Calculated properties

Crystal; Symmetry; System; Functional; Result
Y2ZrPt2; P4/mbm; -; r²SCAN; bulk modulus 111 GPa
HgCdO2; C2/m; at 600 K; r²SCAN; "frequency below which heat is carried (50%) 40 cm-1; frequency below which heat is carried (90%) 116 cm-1"
orthorhombic barium metasilicate; -; H interstitial, optimal growth conditions for forming the defect; r2SCAN with HSE06 band edges; "formation energy with Fermi level at valence band top (charge +1) -2.27 eV; formation energy with Fermi level at valence band top (charge -1) 6.31 eV"
Pt2IrS6; C2/m; -; r2SCAN+rVV10; volume 19.2 Å³ per atom
monoclinic K2Cd2SnTe4; C2/m; -; r2SCAN+rVV10 shifted to the HSE06 gap; "refractive index at long wavelengths 2.82; electronic permittivity 7.96; refractive index at 589 nm 3.35; birefringence at long wavelengths 0.075; birefringence at 589 nm 0.148; onset of direct absorption at 1 per μm 2.07 eV"
tetragonal Bi2Se2Cl7; P4/n; -; r2SCAN+rVV10; "mean Bader basin volume (Bi) 20.1 Å³; mean Bader basin volume (Se) 25.1 Å³; mean Bader basin volume (Cl) 28.0 Å³"
KBPO4F; Cc; -; r²SCAN; "quadrupole coupling size (B) 0.281 MHz; highest NQR line (B) 0.141 MHz; field gradient Vzz (P) -4.82 ×10²¹ V/m²; field gradient's asymmetry (P) 0.10; field gradient Vzz (F) 14.4 ×10²¹ V/m²; field gradient's asymmetry (F) 0.07"
monoclinic Ga2AlBAs4; Cm; (010) surface plane, d_slab = 3.8 Å; PET-OMat-S (machine-learned potential); surface energy 0.45 J/m²